Simulation summary

Mg2HfO4 (Fd-3m, No. 227) by HSE06 hybrid DFT → calculated least direct gap 6.29 eV, calculated band gap with spin-orbit coupling 6.10 eV, calculated least direct gap with spin-orbit coupling 6.29 eV
TlY(AsO4)2 (I-4m2, No. 119) by HSE06 hybrid DFT → calculated least direct gap 3.32 eV, calculated band gap with spin-orbit coupling 3.32 eV, calculated least direct gap with spin-orbit coupling 3.34 eV
K2BaAm2O7 (I4/mmm, No. 139) by HSE06 hybrid DFT → calculated least direct gap 2.91 eV
HgGa2O4 (Fd-3m, No. 227) by HSE06 hybrid DFT → calculated least direct gap 2.20 eV, calculated band gap with spin-orbit coupling 2.12 eV, calculated least direct gap with spin-orbit coupling 2.12 eV
BaSn3O4 (P-62c, No. 190) by GW (G0W0 from r²SCAN) → calculated least direct gap 3.11 eV, quasiparticle weight at valence top 0.77, quasiparticle weight at conduction bottom 0.80, calculated band gap with spin-orbit coupling 3.10 eV, calculated least direct gap with spin-orbit coupling 3.10 eV
ordered Rb0.25K0.5Li0.25Ge0.5Si0.5 (Pnma, No. 62) by HSE06 hybrid DFT → calculated least direct gap 1.87 eV, calculated band gap with spin-orbit coupling 1.85 eV
HgSc2S4 (Fd-3m) by HSE06 hybrid DFT → calculated least direct gap 1.13 eV, calculated band gap with spin-orbit coupling 1.10 eV, calculated least direct gap with spin-orbit coupling 1.10 eV
CoAlGeO5 (P-1, No. 2) by r2SCAN meta-GGA → calculated least direct gap 1.67 eV
CdV2(P2O7)2 (P-1) by r²SCAN+U → calculated least direct gap 1.40 eV
Mg2PuOsO8 (Cmmm, No. 65) by HSE06 hybrid DFT → calculated least direct gap 1.39 eV
BaIn2Te4 (Cccm, No. 66) by HSE06 hybrid DFT → calculated least direct gap 1.84 eV, calculated band gap with spin-orbit coupling 1.40 eV, calculated least direct gap with spin-orbit coupling 1.73 eV
NaBaAgSnSe4 (I-4) by HSE06 hybrid DFT → calculated least direct gap 2.13 eV, calculated band gap with spin-orbit coupling 1.67 eV, calculated least direct gap with spin-orbit coupling 2.10 eV